First-principles data

Compound, Space group, Case, Theory, Remark, Result, measured
Mn3Si (trimanganese silicide), "Pm-3n, cubic", -, MS-B86bl, doubtful, ΔHf -0.13 eV/atom, Mn3Si (Fm-3m): formation enthalpy = -137 kJ/mol (298 K)
Cu1 Pd5 Y2, "Pbam, orthorhombic", -, r²SCAN, -, average Bader volume per Y atom 13.2 Å3; average Bader volume per Pd atom 18.8 Å3; average Bader volume per Cu atom 14.3 Å3, -
K2 Ni1 O2 (001), "I4/mmm, tetragonal", "K termination above O, from the bulk band edges", HSE06, -, E_vac − E_CBM 0.39 eV, -
Pt1 Sn1 Te6 Ti1, "P3m1, trigonal", -, r²SCAN+D3(BJ), without LO-TO splitting, highest-frequency Γ mode without LO–TO splitting 248 1/cm, -
Mn2 Si1, "P63/mmc, hexagonal", -, r²SCAN, -, spectral reflectance R(λ) at 450 nm 48 %; spectral reflectance R(λ) at 550 nm 50 %; spectral reflectance R(λ) at 633 nm 52 %; spectral reflectance R(λ) at 650 nm 53 %, -
Cu3 Ir2 Pt1, "P-6m2, hexagonal", "biaxial ε∥ = +0.75%, (0001) plane", HSE06, -, lowest optical phonon frequency at Γ (imaginary shown as negative) 39.44 1/cm, -
Mg3 Mo1 N4, "Pmn21, orthorhombic", "Al incorporated on the Mg sublattice (Al(Mg)), Wyckoff position 4b (0.25, 0.33, 0.5), chemical potentials fixed by the host's decomposition products", r²SCAN with HSE06 band edges, further charges may be stable, ΔEf(q = +1) with the Fermi energy at the VBM -1.65 eV; ΔEf(q = 0) with the Fermi energy at the VBM 1.66 eV, -
Cu2 Pt5 Ta1, "I4/mmm, tetragonal", -, r²SCAN, -, Cu quadrupolar coupling constant CQ (absolute value) 0.836 MHz; highest-frequency Cu NQR line 0.418 MHz, -
Sb1 Se2, "C2/m, monoclinic", -, HSE06, -, theoretical min. direct gap 1.29 eV; theoretical electronic band gap Eg with SOC included 1.14 eV; theoretical smallest same-k valence-to-conduction gap with SOC 1.24 eV, -
C7H14ClN10NdO6, P-1, -, HSE06, 4f levels left out, theoretical band gap energy Eg of the free-standing monolayer 5.46 eV, -
Ni1 Pd1 Sn1 Ti1, "F-43m, cubic", -, MACE-MPA-0 (machine-learned potential), -, lowest optical phonon frequency at Γ (imaginary shown as negative) 92.47 1/cm, -
CuMgZn2Se4, I-42m, at 300 K, r²SCAN, -, ω at 50% κph accumulation (100 nm grains) 51 1/cm; ω at 90% κph accumulation (100 nm grains) 107 1/cm, -
La1 Pt1 Sr2 (101), "P4/nmm, tetragonal", SrLa termination above Pt, r²SCAN, -, E_vac − EF 2.68 eV, -
Bi2 O5 V1, "Ama2, orthorhombic", -, r²SCAN+U shifted to the HSE06 gap, -, theoretical offset of the absorption onset above the band gap 0.25 eV; optical absorption edge at 10 μm⁻¹ (direct transitions only) 4.38 eV; α at 589 nm (direct transitions only) 0.020 per μm; η_max of an ideal 0.5 μm thick solar cell (direct transitions only) 15.7 %, -
As1 Se3 Y3, "I4132, cubic", -, r²SCAN, -, density ρ 4.93 g/cm³; decomposition energy (negative if stable) 5 meV atom⁻¹; E_coh 5.34 eV/atom, -
Ti3SbN, Cmcm, -, r²SCAN, -, spectral reflectance R(λ) at 450 nm 44 %; spectral reflectance R(λ) at 550 nm 48 %; spectral reflectance R(λ) at 633 nm 52 %; spectral reflectance R(λ) at 650 nm 53 %, -